Computed values

With r2SCAN+U, we obtain for CrScK2O4 [P2/m] an energy above the convex hull of 23 meV per atom and a calculated density of 3.87 g/cm^3.
With RPBE, we obtain for Mn2SrAs2 [P-3m1] a ΔEf of -0.60 eV/atom.